First-principles data

Pd3NaH2 [Cmmm]; PBEsol, harmonic, at constant volume; PBEsol harmonic phonon heat capacity C_V at 298 K 121.8 J/(mol K)
CaCoN3 [C2/m]; r2SCAN; C_V at 50 K 18.0 J/(mol K); C_V at 100 K 43.5 J/(mol K); C_V at 200 K 76.0 J/(mol K); C_V at 298 K 92.5 J/(mol K); C_V at 600 K 111.0 J/(mol K); C_V at 1000 K 118.0 J/(mol K)
PtNi2S6 [C2/m]; r²SCAN+rVV10; C_V at 50 K 27.9 J/(mol K); C_V at 100 K 86.4 J/(mol K); C_V at 200 K 166.5 J/(mol K); C_V at 298 K 194.4 J/(mol K); C_V at 600 K 216.9 J/(mol K); C_V at 1000 K 221.4 J/(mol K)
FeMg2AsO6 [R3]; r²SCAN+U; C_V at 50 K 10 J/(mol K); C_V at 100 K 50 J/(mol K); C_V at 200 K 132 J/(mol K); C_V at 298 K 180 J/(mol K); C_V at 600 K 228 J/(mol K); C_V at 1000 K 241 J/(mol K)
AgMg6Sc [P-6m2]; r2SCAN; formation energy relative to the convex hull 84 meV/atom; cohesive energy (E_coh) 2.15 eV per atom; Fermi-level density of states 0.47 per eV per atom; band value of the electronic specific heat coefficient 8.96 mJ/(mol K²); crystal density 2.85 g/cm^3
Y4AsS2 [C2/m]; r2SCAN; formation energy relative to the convex hull 111 meV/atom; cohesive energy (E_coh) 5.33 eV per atom; Fermi-level density of states 0.45 per eV per atom; band value of the electronic specific heat coefficient 7.35 mJ/(mol K²); crystal density 4.73 g/cm^3
Co4YSi [Cmmm]; r2SCAN; formation energy relative to the convex hull 83 meV/atom; cohesive energy (E_coh) 4.90 eV per atom; Fermi-level density of states 0.65 per eV per atom; band value of the electronic specific heat coefficient 9.18 mJ/(mol K²); crystal density 7.00 g/cm^3
TiSnO4 [I41md]; r2SCAN; C_V at 50 K 12.6 J/(mol K); C_V at 100 K 40.2 J/(mol K); C_V at 200 K 85.8 J/(mol K); C_V at 298 K 111.6 J/(mol K); C_V at 600 K 138.0 J/(mol K); C_V at 1000 K 145.2 J/(mol K)
CuIrNiGe [F-43m]; r2SCAN; formation energy relative to the convex hull 76 meV/atom; cohesive energy (E_coh) 5.00 eV per atom; Fermi-level density of states 0.51 per eV per atom; band value of the electronic specific heat coefficient 4.80 mJ/(mol K²); crystal density 12.84 g/cm^3; DFT+SOC formation energy -0.111 eV per atom
ZnAuNbTa [Cmm2]; r2SCAN; formation energy relative to the convex hull 85 meV/atom; cohesive energy (E_coh) 4.94 eV per atom; Fermi-level density of states 0.51 per eV per atom; band value of the electronic specific heat coefficient 4.84 mJ/(mol K²); crystal density 13.26 g/cm^3; DFT+SOC formation energy -0.125 eV per atom
SrCaO2 [I41/amd]; r2SCAN; vibrational entropy at 50 K 4.4 J/(mol K); vibrational entropy at 100 K 22.8 J/(mol K); vibrational entropy at 200 K 64.4 J/(mol K); vibrational entropy at 298 K 96.8 J/(mol K); vibrational entropy at 600 K 161.6 J/(mol K); vibrational entropy at 1000 K 211.6 J/(mol K)
Np3Na5O12 [P-62m]; r²SCAN+U; formation energy relative to the convex hull 48 meV/atom; Fermi-level density of states 0.36 per eV per atom; band value of the electronic specific heat coefficient 16.8 mJ/(mol K²); crystal density 6.15 g/cm^3; Fermi-level DOS including spin-orbit effects 0.36 per eV per atom
Ru2La2Ge [C2/c]; r2SCAN; formation energy relative to the convex hull 47 meV/atom; cohesive energy (E_coh) 5.36 eV per atom; Fermi-level density of states 0.35 per eV per atom; band value of the electronic specific heat coefficient 4.15 mJ/(mol K²); crystal density 8.39 g/cm^3
Fe5O8 [C2/m]; r²SCAN+U; vibrational entropy at 50 K 10 J/(mol K); vibrational entropy at 100 K 46 J/(mol K); vibrational entropy at 200 K 140 J/(mol K); vibrational entropy at 298 K 229 J/(mol K); vibrational entropy at 600 K 424 J/(mol K); vibrational entropy at 1000 K 582 J/(mol K)
Bi2Se [P-3m1]; r²SCAN+rVV10; formation energy relative to the convex hull 58 meV/atom; cohesive energy (E_coh) 2.78 eV per atom; Fermi-level density of states 0.47 per eV per atom; band value of the electronic specific heat coefficient 3.33 mJ/(mol K²); crystal density 8.87 g/cm^3; DFT+SOC formation energy -0.166 eV per atom
AuV3C [Pm-3m]; r2SCAN; formation energy relative to the convex hull 23 meV/atom; cohesive energy (E_coh) 5.39 eV per atom; Fermi-level density of states 0.31 per eV per atom; band value of the electronic specific heat coefficient 3.70 mJ/(mol K²); crystal density 9.30 g/cm^3; DFT+SOC formation energy -0.399 eV per atom
VTi5C6 [C2/m]; PBEsol+DMFT; electronic specific-heat coefficient γ 7.78 mJ/(mol K²)
Pd2W [Immm]; PET-OMAD-S (machine-learned potential); wavenumber of the lowest-lying optical phonon at the Brillouin zone centre (negative if imaginary) 121.2 cm⁻¹; linear CTE α_avg (300 K) 7.736 ppm/K; Grüneisen coefficient at a temperature of 300 K 2.144; Cp (300 K) 72.30 J/(mol K); third-law entropy at 298.15 K 102.09 J/(mol K)
Mo2Ti [Fmmm]; r2SCAN; wavenumber of the lowest-lying optical phonon at the Brillouin zone centre (negative if imaginary) 159.1 cm⁻¹; linear CTE α_avg (300 K) 5.983 ppm/K; Grüneisen coefficient at a temperature of 300 K 1.493; Cp (300 K) 71.94 J/(mol K); third-law entropy at 298.15 K 87.00 J/(mol K)
Ir2Ho3Ge3 [Cmcm]; r2SCAN (remark: 4f levels left out); formation energy relative to the convex hull 3 meV/atom; Fermi-level density of states 0.37 per eV per atom; band value of the electronic specific heat coefficient 6.88 mJ/(mol K²); crystal density 11.55 g/cm^3; DFT+SOC formation energy -1.036 eV per atom
ScV6Ge6 [P6/mmm]; r²SCAN, quasi-harmonic to first order, at constant pressure, with the electrons' part, if any; heat capacity at constant pressure at 300 K (r2SCAN) 303 J/(mol K)
RuMoCaP2 [I-4m2]; r2SCAN; formation energy relative to the convex hull 113 meV/atom; cohesive energy (E_coh) 4.97 eV per atom; Fermi-level density of states 0.50 per eV per atom; band value of the electronic specific heat coefficient 5.95 mJ/(mol K²); crystal density 5.92 g/cm^3
PtCaGe [P213], temperature: melting, phases: both; ab initio molecular dynamics (r²SCAN, at a learned potential's melting point); enthalpy of fusion from ab initio molecular dynamics 66.9 kJ/mol; ΔV_fus/V_solid 0.60 %; density ρ in the molten state at the predicted melting temperature (ab initio MD) 7.21 g/cm^3; mean atomic D_liq at the calculated T_m (ab initio MD) 1.3 10⁻⁵ cm²/s; electronic density of states at the Fermi energy, N(E_F), in the molten state at the predicted melting temperature (ab initio MD) 0.43 per eV and atom; mean atomic volume of the crystal at the computed melting point from first-principles molecular dynamics 23.48 A^3/atom
BaB6 (barium hexaboride) [Pm-3m]; r2SCAN; C_V at 50 K 11.2 J/(mol K); C_V at 100 K 27.3 J/(mol K); C_V at 200 K 62.3 J/(mol K); C_V at 298 K 94.5 J/(mol K); C_V at 600 K 144.2 J/(mol K); C_V at 1000 K 162.4 J/(mol K)